Calculated properties

Compound; Space group; Case; lab value; Theory; Remark; Heat of formation [eV/atom]
CuCl-IV; -; -; CuCl (F-43m): formation enthalpy = -137.2 kJ/mol; r2SCAN; -; -0.53
PbAg2AlSe4; I222; -; -; PET-OMat-S (machine-learned potential); -; -0.42
HfAu3; Pmmn; -; -; LAK; -; -0.38
SrAg3; Pnma; -; -; r2SCAN; -; -0.21
Gd6IrI10; P-1; -; -; r²SCAN+rVV10; -; -1.47
Hg3Cd8RuTe8Se4; Cm; -; -; r²SCAN+rVV10; -; -0.34
SrGeN2; I-42d; -; -; r2SCAN; -; -0.71
ZrRhNiGa; F-43m; -; -; PBEsol; -; -0.67
Bi2Sb4Se9; P-1; -; -; MACE-MPA-0+D3(BJ) (machine-learned potential); -; -0.36
Cu0.746Rh0.254; Fm-3m; substitutionally disordered alloy; -; r2SCAN; -; 0.03
AgCuZnSiSe4; I-4; -; -; LDA; doubtful: it includes the strain energy of another functional's geometry; -0.33
Ag2VI3O11; Pbca; -; -; r²SCAN+rVV10, corrected for spin-orbit coupling; -; -0.78
D03 Mg3Y; -; -; -; rSCAN; -; -0.10
CaUGe2O7; C2; -; -; r²SCAN+U; -; -2.69
Rb2K12Se7; P-6; -; -; r2SCAN; -; -1.26
Ca2Mn2O5; Pbam; -; -; r²SCAN+U; -; -2.62
CaZnSi; P63/mmc; -; -; r2SCAN; -; -0.53
Zr2Ti4NbN7; Immm; -; -; mBEEF; doubtful: it includes the strain energy of another functional's geometry; -1.68
Na4SrSi3O9; R32; -; -; r2SCAN; -; -2.73
MgLa3N; Pmmm; -; -; PBEsol; -; -0.60
Na2MoO3(SeO3); P213; -; -; r2SCAN; -; -1.82
Cs2Pd3Po4; Fmmm; -; -; r²SCAN+rVV10; -; -0.57
LaAg5; P6/mmm; -; -; r2SCAN; -; -0.16
Ti3FeIr2; P4/mmm; -; -; PBEsol; -; -0.72